Calculations on KCr3S5 (C2/m) with r2SCAN shifted to the HSE06 gap yield a refractive index n at 10° from [100] (λ = 589 nm) of 3.00, a refractive index at 589 nm nearly normal to the ab plane of 3.09 and a n (E ∥ b, λ = 589 nm) of 3.25.

Calculations on Ba2ScGaTe5 (Cmc2_1) with r2SCAN+SOC yield a spin splitting of the valence band of 2 meV, a valence-band spin-splitting coefficient α of 0.17 eV Å, an energy separation of the spin-split conduction bands of 14 meV and a k-linear conduction-band spin-splitting coefficient of 0.65 eV Å.

Calculations on SrIrO3 (Cmcm) with r2SCAN yield a second-order elastic constant C44 of 75.3 GPa, a second-order elastic constant C55 of 63.9 GPa and a second-order elastic constant C66 of 80.7 GPa.

Calculations on VMnCo4Si2 (R-3m) with r2SCAN yield a second-order elastic constant C11 of 417 GPa, a second-order elastic constant C12 of 149 GPa, a second-order elastic constant C13 of 126 GPa, a second-order elastic constant C33 of 450 GPa, a second-order elastic constant C44 of 103 GPa and a second-order elastic constant C14 of -33.0 GPa.